crystal, space group, functional, bulk modulus [GPa]
orthorhombic GaMnO₃F, #74, r2SCAN+U+rVV10, 214